First-principles data

According to PBEsol, TiBa6O8 (space group #225) has a unit-cell volume (Z = 4) of 1175 Å³.
According to PET-OMAD-S (machine-learned potential), ScAuCd (space group P4/mmm) has a unit-cell volume of 114.4 Å³ and a number of formula units Z of 2.
According to PET-OMAD-S (machine-learned potential), Sn6GaBa2 (space group #225) has a unit cell volume of 1071 Å³ and a number of atoms in the cell of 36.
According to HSE06, CaZn(CO3)2 (space group R32) has a unit cell volume (hexagonal axes, 30 atoms) of 331.5 Å³.